Computed values

Crystal; Symmetry; Method; Result
Sc₃GaN; Pm3̄m; DFT (r2SCAN); "mean Bader basin volume (Sc) 11.7 Å³; mean Bader basin volume (Ga) 34.1 Å³; mean Bader basin volume (N) 14.2 Å³"
Y₂W₂C₃; C2/m; DFT (r2SCAN); "mean Bader basin volume (Y) 14.4 Å³; mean Bader basin volume (W) 17.2 Å³; mean Bader basin volume (C) 13.6 Å³"
CoPt₉Cu₂; P4/mmm; DFT (r2SCAN); "mean Bader basin volume (Co) 9.6 Å³; mean Bader basin volume (Pt) 16.0 Å³; mean Bader basin volume (Cu) 9.9 Å³"
K₂NaV₅O₁₄·5H₂O; P1̄; DFT (r2SCAN); "mean Bader basin volume (K) 20.8 Å³; mean Bader basin volume (Na) 8.3 Å³; mean Bader basin volume (V) 6.5 Å³; mean Bader basin volume (O) 16.2 Å³; mean Bader basin volume (H) 2.0 Å³"